| Formula | Space group | Functional | Unit cell volume (hexagonal axes, Z = 3) [Å³] | Volume per atom [Å³] |
|---|---|---|---|---|
| Ca<sub>2</sub>Sc<sub>3</sub>N<sub>4</sub> | R-3m | PBEsol | 386.9 | 14.33 |